DFT results

Crystal; Symmetry; Method; Shear modulus [GPa]; Young's modulus E [GPa]
ordered Mg0.8Hg0.2S; Cmc21, no. 36; DFT (r2SCAN); 20; 53